Simulation summary

1. BaSrAg2P2 (#164), 300 K: r2SCAN+rVV10 percentage ratio of third-order to harmonic forces under classical thermal sampling 20, percent 4-phonon contribution to τ⁻¹ of heat-carrying phonons 12, percent of lattice heat conduction due to interband phonon tunneling 3
2. NiAs-type MgSe (P63/mmc), at 600 K: r2SCAN percentage ratio of third-order to harmonic forces under classical thermal sampling 25, percent 4-phonon contribution to τ⁻¹ of heat-carrying phonons 16, percent of lattice heat conduction due to interband phonon tunneling 9
3. gallium niobate (GaNbO4) (#12), 600 K: r2SCAN percentage ratio of third-order to harmonic forces under classical thermal sampling 18, percent 4-phonon contribution to τ⁻¹ of heat-carrying phonons 11, percent of lattice heat conduction due to interband phonon tunneling 17
4. SrMgH4 (Cmc21), at 300 K: r2SCAN percentage ratio of third-order to harmonic forces under classical thermal sampling 20, percent 4-phonon contribution to τ⁻¹ of heat-carrying phonons 17, percent of lattice heat conduction due to interband phonon tunneling 8
5. Y6PtO12 (#148), 300 K: r2SCAN percentage ratio of third-order to harmonic forces under classical thermal sampling 16, percent 4-phonon contribution to τ⁻¹ of heat-carrying phonons 7, percent of lattice heat conduction due to interband phonon tunneling 12
6. Ga2Se5 (#87), 300 K: r2SCAN+rVV10 percentage ratio of third-order to harmonic forces under classical thermal sampling 16, percent 4-phonon contribution to τ⁻¹ of heat-carrying phonons 9, percent of lattice heat conduction due to interband phonon tunneling 3
7. CaBiO2Cl (P21/m), at 300 K: r2SCAN percentage ratio of third-order to harmonic forces under classical thermal sampling 18, percent 4-phonon contribution to τ⁻¹ of heat-carrying phonons 10, percent of lattice heat conduction due to interband phonon tunneling 6
8. Ca3MoN4 (#31), 300 K: r2SCAN percentage ratio of third-order to harmonic forces under classical thermal sampling 14, percent 4-phonon contribution to τ⁻¹ of heat-carrying phonons 4, percent of lattice heat conduction due to interband phonon tunneling 3
9. CuAl2Cr3S8 (#160), 600 K: r2SCAN percentage ratio of third-order to harmonic forces under classical thermal sampling 22, percent 4-phonon contribution to τ⁻¹ of heat-carrying phonons 9, percent of lattice heat conduction due to interband phonon tunneling 5
10. NiIn2SnO6 (#146), 300 K: r2SCAN+U percentage ratio of third-order to harmonic forces under classical thermal sampling 15, percent 4-phonon contribution to τ⁻¹ of heat-carrying phonons 4, percent of lattice heat conduction due to interband phonon tunneling 2
11. stannite CuZn2GaSe4 (I-42m), at 600 K: r2SCAN percentage ratio of third-order to harmonic forces under classical thermal sampling 29, percent 4-phonon contribution to τ⁻¹ of heat-carrying phonons 23, percent of lattice heat conduction due to interband phonon tunneling 5
12. In2GaAs3 (#119), 600 K: r2SCAN+rVV10 percentage ratio of third-order to harmonic forces under classical thermal sampling 24, percent 4-phonon contribution to τ⁻¹ of heat-carrying phonons 26, percent of lattice heat conduction due to interband phonon tunneling 2
13. Na2BaMg(PO4)2 (#147), 300 K: r2SCAN percentage ratio of third-order to harmonic forces under classical thermal sampling 14, percent 4-phonon contribution to τ⁻¹ of heat-carrying phonons 22, percent of lattice heat conduction due to interband phonon tunneling 21
14. CaP2S6 (C2/c), at 300 K: r2SCAN percentage ratio of third-order to harmonic forces under classical thermal sampling 17, percent 4-phonon contribution to τ⁻¹ of heat-carrying phonons 15, percent of lattice heat conduction due to interband phonon tunneling 20
15. MgCd3S4 (P-43m), at 300 K: r2SCAN+rVV10 percentage ratio of third-order to harmonic forces under classical thermal sampling 22, percent 4-phonon contribution to τ⁻¹ of heat-carrying phonons 27, percent of lattice heat conduction due to interband phonon tunneling 2
16. NaPO3NH3 (P63), at 300 K: r2SCAN percentage ratio of third-order to harmonic forces under classical thermal sampling 16